Simulation summary

Compound	Symmetry	Theory	T_c (isotropic Migdal–Eliashberg) [K]
Mg6AuPb2	P-62m	isotropic Eliashberg theory in PBEsol	0.1
orthorhombic Sr2AgAu	Amm2, No. 38	isotropic Eliashberg theory in PBEsol	0.0
cubic AuZnGe	F-43m, No. 216	isotropic Eliashberg theory in PBEsol	1.0
rhombohedral Nb2CdC	R-3m, No. 166	isotropic Eliashberg theory in PBEsol	0.3
Co2AsTe2	P63/mmc	isotropic Eliashberg theory in r2SCAN	0.5
MgIn3	Pm-3m	isotropic Eliashberg theory in PBEsol	1.0
Zr3Te2	I4/mmm	isotropic Eliashberg theory in PBEsol	0.0
cubic AcAu	Pm-3m, No. 221	isotropic Eliashberg theory in PBEsol	1.1
orthorhombic MoGaGe	Fdd2, No. 43	isotropic Eliashberg theory in PBEsol	0.1
LiRh2Ge	Fm-3m	isotropic Eliashberg theory in PBEsol	0.0
LiZnSi	F-43m	isotropic Eliashberg theory in PBEsol	1.0
cubic YThRh6H2	Fm-3m, No. 225	isotropic Eliashberg theory in PBEsol	0.2
ScMg3	Fm-3m	isotropic Eliashberg theory in PBEsol	0.0